First-principles data

Formula & Space group & Functional & Result \\
\hline
BaVN3 & Cmcm & r²SCAN & mean atomic volume 15.6 Å^3/atom \\
EuTaSe4 & C2/c & PBEsol & calculated density 7.273 g/cm^3; average nearest-neighbor distance 2.593 Å; cell length a 7.953 Å; b-axis lattice constant 14.16 Å; lattice constant c 6.231 Å; lattice angle β of the conventional cell 122.4 degrees \\